| formula | space group | method | logarithmic volume derivative of the magnetic moment |
|---|---|---|---|
| WTi | P4/nmm | r²SCAN | 0.51 |